First-principles data

According to r²SCAN+rVV10, the WSTe/PtSe2 vdW heterojunction has an interlayer binding energy per unit area of 16.9 meV/Å^2, an interlayer distance of 3.67 angstrom and a potential step due to the interface dipole of -0.255 eV.